r2SCAN+rVV10 predicts that K3CmBr6 [P21/c] has a computed E_gap of 3.62 eV.